SrAuP in I4_1md, #109, (100) face, 6.4 Å film
functional: HSE06
remark: doubtful: this k-mesh is coarse for a metal
work function: 3.48 eV

CaLa4Pt4 in I4/m, #87
functional: r²SCAN
elastic constant (C11): 78.9 GPa
elastic constant (C12): 35.6 GPa
elastic constant (C13): 28.9 GPa
elastic constant (C33): 113 GPa
elastic constant (C44): 15.8 GPa
elastic constant (C66): 21.9 GPa

Y4Mg in I4/mmm, #139
functional: r²SCAN
net magnetic moment: 0.24 μB/atom

O3-type NaCrS2 in R-3m
functional: r²SCAN
quadrupole coupling size (Cr): 3.45 MHz
highest NQR line (Cr): 1.72 MHz
field gradient Vzz (S): -1.60 ×10²¹ V/m²
field gradient's asymmetry (S): 0.00
quadrupole coupling size (S): 2.68 MHz
highest NQR line (S): 1.34 MHz

Tl3PbCl5 in P4_1, #76
functional: r2SCAN+rVV10
field gradient Vzz (Pb): 7.67 ×10²¹ V/m²
field gradient's asymmetry (Pb): 0.12

EuZn2Sn2 in P4/nmm, (100) surface, 9.1 Å film
functional: PBEsol
net magnetic moment: 1.38 μB/atom

SnTa2O6 in C2/c, #15
functional: r2SCAN with the gap of HSE06, with independent particles
film's extinction coefficient k at 532 nm: 0.00
film's refractive index n at 532 nm: 2.44

Pt8Cu in I4/mmm
functional: HSE06
density of states within about 0.4 eV of the Fermi level: 0.754 states/eV per atom
shear modulus (Hill average): 83.67 GPa
Young's modulus (Hill average): 226.9 GPa
elastic constant C11: 388.1 GPa
elastic constant C12: 172.6 GPa
elastic constant C13: 224.6 GPa

IrGe4(0001) [P3_121]/MoS2(0001) [R3m] Schottky contact
functional: r2SCAN+rVV10 with HSE06 band edges
remark: this method failed a lab check: a barrier's change between two metals on one substrate
electron barrier: 0.40 eV
hole barrier: 1.01 eV

fayalite (iron(II) orthosilicate), u: 9.4, double counting: following, bands: pbesol, kelvin: 600
functional: PBEsol+DMFT at 600 K with U = 9.4 eV, paramagnetic
paramagnet's gap by DMFT: 3.82 eV
paramagnet's largest lasting local moment along one axis by DMFT: 3.90 μB
largest instantaneous local moment along one axis by DMFT: 3.91 μB

La4Au3Pb in Pmm2, #25
functional: PBEsol
volume: 28.1 Å³/atom

FeO in Immm
functional: r2SCAN+U
density: 5.84 g/cm³
experiment: FeO (cubic, Fm-3m): density 5700 kg/m³ (298 K)

Al5PAs3Sb in C2, C2 order with 50% unlike pairs
functional: PBEsol
Vickers hardness (empirical estimate): 5.718 GPa
longitudinal speed of sound in a polycrystal: 5.770 km/s
transverse speed of sound in a polycrystal: 3.232 km/s
elastic Debye temperature: 374.1 K

scandium monoselenide (ScSe) in P6_3/mmc, #194
functional: r²SCAN
bulk modulus: 87 GPa

CsAg2AuS2 in C2/c, #15
functional: MACE-MPA-0 (machine-learned potential)
formation energy: -0.49 eV/atom

VFeNiGa in I-4m2, #119
functional: r²SCAN
electrons per atom (filled shells, V 3d): 3.9
band centre from the Fermi level (filled shells, V 3d): -2.31 eV
electrons per atom (filled shells, Fe 3d): 6.9
band centre from the Fermi level (filled shells, Fe 3d): -2.29 eV
electrons per atom (filled shells, Ni 3d): 8.8
band centre from the Fermi level (filled shells, Ni 3d): -2.52 eV